First-principles data

1. lithium metathiogermanate (Li<sub>2</sub>GeS<sub>3</sub>) (space group Imm2, No. 44): PBEsol volume of the unit cell (12 atoms) 237.7 Å³
2. NaGaSb<sub>2</sub> (space group P2<sub>1</sub>/c, No. 14): r2SCAN+rVV10 volume of the unit cell 484.6 Å³, number of formula units Z 4, volume per atom 30.29 Å³
3. Y<sub>2</sub>ZnAl (space group Amm2, No. 38): r2SCAN volume of the unit cell 193.4 Å³, number of formula units Z 2
4. YCo2Ag (space group P4/mmm): LDA volume of the unit cell 58.76 Å³, number of formula units Z 1
5. MnGaSi (space group P4/mmm, No. 123): r2SCAN volume of the unit cell 163.4 Å³, number of atoms in the cell 12
6. ScAl6BSb8 (space group P3m1): r2SCAN volume of the unit cell 461.1 Å³, number of formula units Z 1
7. Ge<sub>2</sub>N (space group I-4, No. 82): r2SCAN volume of the unit cell 2418 Å³, number of formula units Z 48, volume per atom 16.79 Å³
8. Y<sub>2</sub>Sc<sub>3</sub>InN<sub>6</sub> (space group P3m1, No. 156): PBEsol volume of the unit cell 149.3 Å³, number of atoms in the cell 12, volume per atom 12.44 Å³
9. BAl<sub>2</sub>As<sub>2</sub>Sb (space group Cm, No. 8): PBEsol volume of the unit cell (12 atoms) 261.3 Å³
10. HfNb<sub>3</sub>O<sub>8</sub> (space group Pmmm, No. 47): PBE volume of the unit cell (12 atoms) 147.2 Å³, volume per atom 12.27 Å³
11. calcium orthostannate (Ca<sub>2</sub>SnO<sub>4</sub>) (space group Pbam, No. 55): MS-B86bl volume of the unit cell 189.9 Å³, number of atoms in the cell 14, volume per atom 13.56 Å³
12. CoPt<sub>3</sub>Ge<sub>2</sub>Si<sub>2</sub> (space group P4mm, No. 99): PET-OMat-S (machine-learned potential) volume of the unit cell (Z = 1) 118.4 Å³
13. Na<sub>2</sub>Mn(SO<sub>4</sub>)<sub>2</sub> (space group C2/c, No. 15): r2SCAN+U volume of the unit cell 634.4 Å³, number of atoms in the cell 52
14. diamond-cubic germanium: LDA volume of the unit cell (8 atoms) 174.8 Å³
15. RbNaIn<sub>2</sub>Te<sub>4</sub> (space group P4/mcc, No. 124): r2SCAN+rVV10 volume of the unit cell (16 atoms) 531.4 Å³, volume per atom 33.21 Å³
16. PtAl<sub>2</sub>In<sub>2</sub>Ga (space group P-4m2, No. 115): HISS volume of the unit cell 120.9 Å³, number of atoms in the cell 6, volume per atom 20.15 Å³
17. LiTi4O8 (space group F-43m): r2SCAN volume of the unit cell (52 atoms) 587.1 Å³
18. TlBiCl<sub>6</sub> (space group P312, No. 149): r2SCAN+D3(BJ) volume of the unit cell 239.9 Å³, number of atoms in the cell 8
19. K<sub>2</sub>Hg<sub>3</sub>Ge<sub>2</sub>S<sub>8</sub> (space group C2, No. 5): PBEsol volume of the unit cell 772.8 Å³, number of atoms in the cell 30, volume per atom 25.76 Å³
20. Y5Zr3Ni16As12 (space group P-62m): r2SCAN volume of the unit cell 545.0 Å³, number of atoms in the cell 36
21. Ba<sub>2</sub>Al<sub>3</sub>Ge (space group Pmm2, No. 25): r2SCAN volume of the unit cell 180.7 Å³, number of formula units Z 1
22. titanyl sulfate (TiO(SO<sub>4</sub>)) (space group Pna2<sub>1</sub>, No. 33): r2SCAN volume of the unit cell 373.2 Å³, number of atoms in the cell 28
23. ZrNb<sub>3</sub>Si<sub>2</sub> (space group Fmm2, No. 42): r2SCAN volume of the unit cell 406.4 Å³, number of atoms in the cell 24
24. hexagonal HoFe3Ge2 (space group P63/mmc, #194): r2SCAN volume of the unit cell (Z = 2) 188.6 Å³, volume per atom 15.72 Å³
25. RbKTe<sub>2</sub> (space group P-62m, No. 189): r2SCAN+rVV10 volume of the unit cell 532.4 Å³, number of atoms in the cell 12, volume per atom 44.37 Å³
26. BaMo<sub>3</sub>Se<sub>3</sub> (space group P6<sub>3</sub>/m, No. 176): r2SCAN+rVV10 volume of the unit cell 311.5 Å³, number of formula units Z 2, volume per atom 22.25 Å³
27. CoCuAl<sub>2</sub> (space group Fm-3m, No. 225): PBEsol volume of the unit cell (Z = 4) 192.5 Å³, volume per atom 12.03 Å³
28. Al<sub>3</sub>PAsSb (space group C222<sub>1</sub>, No. 20): r2SCAN volume of the unit cell 576.1 Å³, number of atoms in the cell 24, volume per atom 24.01 Å³
29. CrIrPt<sub>2</sub> (space group P4/mmm, No. 123): r2SCAN volume of the unit cell (Z = 1) 57.64 Å³, volume per atom 14.41 Å³
30. NaLi<sub>2</sub>NbO<sub>4</sub> (space group I-42m, No. 121): r2SCAN volume of the unit cell 189.4 Å³, number of formula units Z 2
31. Bi<sub>8</sub>Sc<sub>7</sub>Ir(BO<sub>3</sub>)<sub>16</sub> (space group R-3, No. 148): r2SCAN volume of the unit cell (hexagonal axes) 2726 Å³, number of formula units Z 3
32. TiPN<sub>3</sub> (space group Amm2, No. 38): vdW-DF-cx volume of the unit cell 129.4 Å³, number of atoms in the cell 10